Sc2TeS2 in Immm, at T = 300 K by r²SCAN+rVV10 -> cubic forces at classical thermal displacements percent of harmonic 18, four phonon percent of heat carrying phonons scattering 19, tunnelling percent of conductivity 2
YMg4Zn in Pmma by r2SCAN -> mean Bader basin volume (Y) 22.2 Å³, mean Bader basin volume (Mg) 15.5 Å³, mean Bader basin volume (Zn) 48.5 Å³
Bi10O12(SeO4)3 in C2, Bi-site Zr, equilibrated with the material's decomposition phases, lattice site 4c (0.08, 0.5, 0.59) by r²SCAN with HSE06 band edges -> formation energy with Fermi level in mid gap 1.19 eV
Cs4As2O7 in C2 by r2SCAN -> mean electron effective mass 0.49 m_e